Simulation summary

a fit to the RPA's screening (on r²SCAN's bands) gives BeCdGe2P4 (I-4) an inverse screening length μ of 1.25 Å⁻¹.

a fit to the RPA's screening (on r²SCAN's bands) predicts that LaF3 (Pmmn) has an inverse screening length μ of 1.51 Å⁻¹.

a fit to the RPA's screening (on r²SCAN's bands) predicts that InAl(BO3)2 (R-3) has an inverse screening length μ of 1.51 Å⁻¹.